Simulation summary

crystal	symmetry	case	theory	remark	result	measured
Sr2GaSnP	P21/m	-	r2SCAN+rVV10	-	elastic constant (C46) -1.1 GPa	-
WMo$_{2}$S$_{6}$	P-6m2	-	r2SCAN and r2SCAN+rVV10	signs depend on the cell's orientation	electrons' part of the Pockels coefficient (r22) 0.14 pm/V	-
PtSi$_{3}$P$_{2}$	P1	-	r2SCAN meta-GGA	-	bulk modulus 134 GPa	-
Pb$_{2}$ZrTiO$_{6}$ (lead zirconate titanate 50/50)	I4mm	-	HSE06 hybrid DFT	-	calculated least direct gap 3.95 eV; calculated band gap with spin-orbit coupling 3.12 eV; density 7.93 g/cm³; energy above competing phases 41 meV/atom	-
TaIrS$_{4}$	Pmn2$_{1}$	-	r2SCAN+rVV10	-	bulk over shear modulus 1.87; longitudinal sound speed 3.43 km/s; transverse sound speed 1.92 km/s; mean sound speed 2.14 km/s; Debye temperature 237 K; minimum lattice thermal conductivity 0.56 W/(m K)	-
Ca$_{2}$Pt$_{3}$O$_{8}$	R-3m	neutral O-site vacancy (V$_{O}$), oxygen chemical potential at its upper limit	r2SCAN meta-GGA	-	formation energy 2.40 eV	-
TiN(001) coating on ZnF$_{2}$(100)	-	-	r2SCAN+rVV10	this method failed a lab check: a work of adhesion's change between two substrates	work of separation 1.11 J/m²; work of adhesion (at most twice the metal's surface energy) 1.11 J/m²; contact angle 112 degrees	-
Mg$_{2}$ScO$_{2}$(PO$_{4}$)	C2/c	-	r2SCAN meta-GGA	-	mean electron effective mass 27.00 m_e	-
6H-SiC	P63mc	-	HSE06 hybrid DFT	-	mean electron effective mass 0.55 m_e	electron mass 0.61 m_e (6H)
Sr$_{2}$MnSnO$_{6}$	I4/m	(001)-plane biaxial strain: +2.4%	r2SCAN meta-GGA	-	largest spin moment on one atom 2.628 μB; energy relative to the unstrained cell 13.31 meV/atom; mean in-plane stress, positive in tension 7.122 GPa	-
AgInF$_{4}$	Cmmm	-	r2SCAN meta-GGA	has imaginary modes	most imaginary phonon frequency -21 cm-1; highest phonon frequency 572 cm-1; highest longitudinal phonon frequency at gamma 572 cm-1	-
Y2Fe2Si2C	C2/m	(20-1) surface, ending in Si over Fe	r2SCAN meta-GGA	-	moment within spheres of topmost atoms (Fe) 1.62 μB	-
Sr$_{2}$AlSi$_{2}$	C2/m	-	r2SCAN meta-GGA	-	states at the Fermi level 0.39 per eV per atom	-
CdZn$_{4}$Se$_{4}$Te	R3m	under 0.5 GPa pressure	Stillinger-Weber (force field)	-	lowest optical phonon at the zone centre (negative if imaginary) 36.86 cm⁻¹	-
La$_{2}$RhCuZn$_{4}$	Amm2	-	r2SCAN meta-GGA	-	plasma frequency 3.84 eV; rms Fermi velocity 5.02 ×10⁵ m/s; resistivity times mean free path 17.5 ×10⁻¹⁶ Ω m²; lowest plasma frequency 2.90 eV; highest plasma frequency 4.83 eV; resistivity times mean free path along best axis 11.6 ×10⁻¹⁶ Ω m²	-
CePuCl$_{6}$	P-6	-	r2SCAN+U	-	electron mass (along c) 5.7 m_e	-
RbZn(HSeO3)2Cl	P2/c	-	r2SCAN meta-GGA	-	nearest neighbours (H–O) 1.00 Å; nearest neighbours (Se–O) 1.68 Å; nearest neighbours (Zn–O) 2.02 Å; nearest neighbours (Zn–Cl) 2.30 Å; nearest neighbours (Rb–O) 2.97 Å	-
Ba$_{4}$PbTe$_{5}$	I4/mmm	-	rSCAN	-	calculated smallest direct gap 1.745 eV	-
Hf2Si on Si(111), with segregated In	-	-	r2SCAN with HSE06 band edges	this method failed its lab check	electron barrier 0.54 eV; hole barrier 0.58 eV	-
Hf$_{2}$Ir$_{2}$Sn	P4/mbm	-	r2SCAN meta-GGA	-	elastic constant (C11) 242 GPa; elastic constant (C12) 166 GPa; elastic constant (C13) 120 GPa; elastic constant (C33) 329 GPa; elastic constant (C44) 88.4 GPa; elastic constant (C66) 65.9 GPa	-
Ni$_{8}$GeP$_{2}$	Immm	-	r2SCAN meta-GGA	-	states at the Fermi level per eV per atom of its element (Ni 3d) 0.62; states at the Fermi level per eV per atom of its element (Ge 4s) 0.036; states at the Fermi level per eV per atom of its element (Ge 4p) 0.32; states at the Fermi level per eV per atom of its element (P 3p) 0.35	-
YCuMgTe$_{3}$	P2$_{1}$/m	-	r2SCAN+rVV10	-	volume 26.5 Å³/atom	-
AuAlTe2	Ibam	-	HSE06 + SOC	-	undoped conductivity over relaxation time (900 K) 0.00075 ×10¹⁸ per Ω m s	-
monoclinic FeNbO4	P2/c	+2% biaxial strain in the (001) plane, other dimensions held	LDA+U	-	calculated band gap 1.69 eV	unstrained FeNbO4 (monoclinic, P2/c): optical gap 2.04 eV (powder, diffuse reflectance)